{"compound": "CaCuScTeS2", "space_group": "Cmcm", "method": "DFT (r2SCAN)", "number of 3d electrons per copper atom in filled states": 9.7, "VBM-referenced center of mass of the occupied Cu 3d partial DOS [eV]": -3.07, "number of 3d electrons per scandium atom in filled states": 1.7, "number of 5s electrons per tellurium atom in filled states": 1.8, "VBM-referenced center of mass of the occupied Te 5s partial DOS [eV]": -11.75, "number of 5p electrons per tellurium atom in filled states": 4.9}
{"compound": "Cs2(UO2)2(SeO4)3", "space_group": "P-421m, no. 113", "method": "DFT (r2SCAN)", "number of 4p electrons per selenium atom in filled states": 1.4, "VBM-referenced center of mass of the occupied Se 4p partial DOS [eV]": -5.24, "number of 2p electrons per oxygen atom in filled states": 4.7, "VBM-referenced center of mass of the occupied O 2p partial DOS [eV]": -2.08}
{"compound": "Y5Pd2Ag", "space_group": "I4/mcm", "method": "DFT (r2SCAN)", "number of 4d electrons per yttrium atom in filled states": 2.0, "occupied Y 4d band centre relative to EF [eV]": -1.71, "number of 4d electrons per palladium atom in filled states": 9.2, "occupied Pd 4d band centre relative to EF [eV]": -3.71, "number of 4d electrons per silver atom in filled states": 9.7, "occupied Ag 4d band centre relative to EF [eV]": -5.05}
{"compound": "La4RuRh", "space_group": "C2/c", "method": "DFT (r2SCAN)", "number of 5d electrons per lanthanum atom in filled states": 2.1, "occupied La 5d band centre relative to EF [eV]": -1.83, "number of 4f electrons per lanthanum atom in filled states": 0.2, "occupied La 4f band centre relative to EF [eV]": -1.98, "number of 4d electrons per ruthenium atom in filled states": 7.4, "occupied Ru 4d band centre relative to EF [eV]": -2.31}